ScTi2N3 (scandium titanium nitride) [Immm, orthorhombic] by r2SCAN -> heat capacity at 50 K and constant volume 5.4 J/(mol K), heat capacity at 100 K and constant volume 30.6 J/(mol K), heat capacity at 200 K and constant volume 81.6 J/(mol K), heat capacity at 298 K and constant volume 109.8 J/(mol K), heat capacity at 600 K and constant volume 138.0 J/(mol K), heat capacity at 1000 K and constant volume 145.2 J/(mol K)
YbI2 [P-3m1] by r2SCAN+rVV10 -> phonon entropy at 50 K 36.9 J/(mol K), phonon entropy at 100 K 77.7 J/(mol K), phonon entropy at 200 K 126.3 J/(mol K), phonon entropy at 298 K 155.4 J/(mol K), phonon entropy at 600 K 207.6 J/(mol K), phonon entropy at 1000 K 245.7 J/(mol K)
Bi2ScInO6 (bismuth scandium indium oxide) [R3, rhombohedral] by r2SCAN -> phonon entropy at 50 K 26 J/(mol K), phonon entropy at 100 K 74 J/(mol K), phonon entropy at 200 K 168 J/(mol K), phonon entropy at 298 K 244 J/(mol K), phonon entropy at 600 K 401 J/(mol K), phonon entropy at 1000 K 524 J/(mol K)
Ti-Ta-Os compound Ti2TaOs [P4/mmm, tetragonal] by PBEsol+DMFT -> Sommerfeld coefficient γ 8.776 mJ/(mol K²)
amorphous Zr–Si (78 at.% Zr and 22 at.% Si) by r2SCAN (remark: a learned potential made the glass) -> electronic DOS g(EF) 0.91 per eV per atom, unrenormalized Sommerfeld coefficient γ 2.6 ×10⁻⁴ k_B/K per atom
Cu2ZnSnSe3S [Cm] by r2SCAN -> energy above hull (E_hull) 20 meV atom⁻¹, cohesive energy (E_coh) 3.38 eV/atom, electronic DOS g(EF) 0.002 per eV per atom, bare electronic specific heat coefficient γ 0.048 mJ/(mol K²), mass density 5.42 g/cm³, formation enthalpy with spin-orbit coupling -0.491 eV/atom
CrAl12 [Im-3], on the lattice of CrPd12 by PBEsol+DMFT -> Sommerfeld coefficient γ 9.22 mJ/(mol K²)
Mo-Pd compound MoPd2 [Immm, orthorhombic] by PBEsol+DMFT -> Sommerfeld coefficient γ 5.358 mJ/(mol K²)
V2Mn4Al3C3 [C2/c] by r2SCAN -> energy above hull (E_hull) 80 meV atom⁻¹, cohesive energy (E_coh) 4.95 eV/atom, electronic DOS g(EF) 0.49 per eV per atom, bare electronic specific heat coefficient γ 13.9 mJ/(mol K²), mass density 5.24 g/cm³
Y-Cu-Zn compound Y2CuZn7 [P-4m2, tetragonal] by r2SCAN -> energy above hull (E_hull) 42 meV atom⁻¹, cohesive energy (E_coh) 2.57 eV/atom, electronic DOS g(EF) 0.50 per eV per atom, bare electronic specific heat coefficient γ 11.8 mJ/(mol K²), mass density 6.66 g/cm³
Pd2BiAs [R-3m] by r2SCAN -> energy above hull (E_hull) 124 meV atom⁻¹, cohesive energy (E_coh) 3.54 eV/atom, electronic DOS g(EF) 0.42 per eV per atom, bare electronic specific heat coefficient γ 4.00 mJ/(mol K²), mass density 10.38 g/cm³, formation enthalpy with spin-orbit coupling -0.176 eV/atom
Ti7VN8 (titanium vanadium nitride) [Fm-3m, cubic] by r2SCAN -> equilibrium volume at 300 K 9.54 Å3/atom, density at 300 K 5.42 g/cm³, static-lattice bulk modulus 288 GPa, bulk modulus B at 0 K 281 GPa, bulk modulus B at 300 K 277 GPa, Cp at 300 K 304 J/(mol K)
Au-Sn-Bi compound AuSn2Bi [Cmcm, orthorhombic] by r2SCAN+rVV10 -> energy above hull (E_hull) 74 meV atom⁻¹, cohesive energy (E_coh) 3.33 eV/atom, electronic DOS g(EF) 0.36 per eV per atom, bare electronic specific heat coefficient γ 3.36 mJ/(mol K²), mass density 9.70 g/cm³, formation enthalpy with spin-orbit coupling -0.004 eV/atom
Sc2MoO6 (scandium molybdenum oxide) [P321, trigonal] by r2SCAN, harmonic, at constant volume -> harmonic heat capacity CV at 298 K (r2SCAN) 168.3 J/(mol K)
amorphous AlSiBaOx (Al:Si:Ba = 47:35:18) by r2SCAN+rVV10 (remark: a learned potential made the glass) -> vibrational entropy at 300 K 2.02 k_B per atom, phonon zero-point energy 89.5 meV atom⁻¹
Zr-Pt-Ga compound Zr2PtGa8 [P4/mmm, tetragonal] by r2SCAN -> energy above hull (E_hull) 59 meV atom⁻¹, cohesive energy (E_coh) 4.11 eV/atom, electronic DOS g(EF) 0.30 per eV per atom, bare electronic specific heat coefficient γ 7.8 mJ/(mol K²), mass density 8.19 g/cm³, formation enthalpy with spin-orbit coupling -0.488 eV/atom
Rh3Sn2 [P-3m1] by r2SCAN, harmonic, at constant volume -> harmonic heat capacity CV at 298 K (r2SCAN) 118.5 J/(mol K)
Ag2ZrTeO6 [R-3, rhombohedral] by r2SCAN -> heat capacity at 50 K and constant volume 47 J/(mol K), heat capacity at 100 K and constant volume 102 J/(mol K), heat capacity at 200 K and constant volume 167 J/(mol K), heat capacity at 298 K and constant volume 200 J/(mol K), heat capacity at 600 K and constant volume 234 J/(mol K), heat capacity at 1000 K and constant volume 243 J/(mol K)
Sr3UZr2N6 (strontium uranium zirconium nitride) [C2/m, monoclinic] by r2SCAN -> energy above hull (E_hull) 1 meV atom⁻¹, cohesive energy (E_coh) 5.79 eV/atom, electronic DOS g(EF) 0.22 per eV per atom, bare electronic specific heat coefficient γ 6.4 mJ/(mol K²), mass density 7.06 g/cm³, formation enthalpy with spin-orbit coupling -1.556 eV/atom
Cr-Ni compound CrNi5 [P4/mmm, tetragonal] by PBEsol+DMFT -> Sommerfeld coefficient γ 52.800 mJ/(mol K²)
scandium(III) selenide (Sc2Se3) [P21/m, monoclinic] by r2SCAN+rVV10 -> heat capacity at 50 K and constant volume 35.5 J/(mol K), heat capacity at 100 K and constant volume 78.5 J/(mol K), heat capacity at 200 K and constant volume 109.0 J/(mol K), heat capacity at 298 K and constant volume 117.0 J/(mol K), heat capacity at 600 K and constant volume 123.0 J/(mol K), heat capacity at 1000 K and constant volume 124.0 J/(mol K)
In2GaAl2As5 (indium gallium aluminum arsenide) [I-4m2, tetragonal] by r2SCAN -> softest optical mode frequency at q = 0 (negative if unstable) 49.49 cm⁻¹, average linear CTE at 300 K 4.657 ppm/K, Grüneisen constant γ at 300 K 0.618, constant-pressure heat capacity (Cp) at 300 K 230.2 J/(mol K), entropy S at T = 298.15 K 330.9 J/(mol K)
CaAg2Au [P21/c] by r2SCAN -> energy above hull (E_hull) 43 meV atom⁻¹, cohesive energy (E_coh) 3.20 eV/atom, electronic DOS g(EF) 0.32 per eV per atom, bare electronic specific heat coefficient γ 3.00 mJ/(mol K²), mass density 8.91 g/cm³, formation enthalpy with spin-orbit coupling -0.392 eV/atom
zirconium monogermanide (ZrGe) [Fm-3m, cubic] by r2SCAN -> energy above hull (E_hull) 20 meV atom⁻¹, cohesive energy (E_coh) 5.64 eV/atom, electronic DOS g(EF) 0.20 per eV per atom, bare electronic specific heat coefficient γ 0.94 mJ/(mol K²), mass density 6.65 g/cm³
La-Fe-Ni-In compound La6FeNiIn2 [I4mm, tetragonal] by r2SCAN -> energy above hull (E_hull) 124 meV atom⁻¹, cohesive energy (E_coh) 4.03 eV/atom, electronic DOS g(EF) 0.96 per eV per atom, bare electronic specific heat coefficient γ 22.7 mJ/(mol K²), mass density 6.48 g/cm³
Y-Ir-Sn compound YIrSn [Pnma, orthorhombic] by r2SCAN -> heat capacity at 50 K and constant volume 30.9 J/(mol K), heat capacity at 100 K and constant volume 56.7 J/(mol K), heat capacity at 200 K and constant volume 69.6 J/(mol K), heat capacity at 298 K and constant volume 72.3 J/(mol K), heat capacity at 600 K and constant volume 74.1 J/(mol K), heat capacity at 1000 K and constant volume 74.7 J/(mol K)
FeCoP6 [C2/m] by r2SCAN -> energy above hull (E_hull) 47 meV atom⁻¹, cohesive energy (E_coh) 4.11 eV/atom, electronic DOS g(EF) 0.05 per eV per atom, bare electronic specific heat coefficient γ 0.96 mJ/(mol K²), mass density 4.32 g/cm³
Ti2PdPt3 [Cmmm] by r2SCAN -> energy above hull (E_hull) 54 meV atom⁻¹, cohesive energy (E_coh) 5.97 eV/atom, electronic DOS g(EF) 0.54 per eV per atom, bare electronic specific heat coefficient γ 7.56 mJ/(mol K²), mass density 14.41 g/cm³, formation enthalpy with spin-orbit coupling -0.871 eV/atom
LaEuRu4Si4 [P4/mmm] by r2SCAN -> energy above hull (E_hull) 3 meV atom⁻¹, cohesive energy (E_coh) 5.88 eV/atom, electronic DOS g(EF) 0.65 per eV per atom, bare electronic specific heat coefficient γ 15.2 mJ/(mol K²), mass density 7.59 g/cm³
Ba2GaTaO6 (barium gallium tantalum oxide) [P4/mmm, tetragonal] by PET-OMAD-S (machine-learned potential) -> softest optical mode frequency at q = 0 (negative if unstable) 89.85 cm⁻¹, average linear CTE at 300 K 10.35 ppm/K, Grüneisen constant γ at 300 K 1.775, constant-pressure heat capacity (Cp) at 300 K 211.1 J/(mol K), entropy S at T = 298.15 K 240.5 J/(mol K)
Ba-Mg compound Ba6Mg23 [Fm-3m, cubic] by r2SCAN -> energy above hull (E_hull) 0.0 meV atom⁻¹, cohesive energy (E_coh) 1.86 eV/atom, electronic DOS g(EF) 0.63 per eV per atom, bare electronic specific heat coefficient γ 42.9 mJ/(mol K²), mass density 2.61 g/cm³
Sr-La-Au compound SrLa3Au2 [Pmc21, orthorhombic] by r2SCAN -> energy above hull (E_hull) 27 meV atom⁻¹, cohesive energy (E_coh) 4.00 eV/atom, electronic DOS g(EF) 1.09 per eV per atom, bare electronic specific heat coefficient γ 15.36 mJ/(mol K²), mass density 7.93 g/cm³, formation enthalpy with spin-orbit coupling -0.623 eV/atom